crystal & space group & method & remark & result \\
\hline
amorphous 24Y$_2$O$_3$·21Al$_2$O$_3$·55SiO$_2$ & - & r²SCAN+rVV10 & a learned potential made the glass; this method failed its lab check; its conductivities tend to be low & AF thermal conductivity at 100 K 0.403 W/m·K; AF thermal conductivity at 150 K 0.555 W/m·K; AF thermal conductivity at 200 K 0.659 W/m·K; AF thermal conductivity at 250 K 0.734 W/m·K; AF thermal conductivity at 400 K 0.860 W/m·K; AF thermal conductivity at 500 K 0.903 W/m·K \\
Pd3Sn2Sb & Cmcm & r²SCAN+rVV10 & - & magnetization M 0.00 μB per atom \\
Ba2AlPuS5 & Cmc21 & r²SCAN+rVV10 & - & local magnetic moment on Pu 4.65 Bohr magnetons \\
Rb$_2$TeSe$_4$ & C2/m, no. 12 & r²SCAN+rVV10 and r²SCAN & - & electron–LO-phonon coupling constant α$_e$ 1.80; binding energy of the electron polaron 32 meV; e⁻ polaron eff. mass 0.90 mₑ; mean longitudinal optical phonon energy 17 meV \\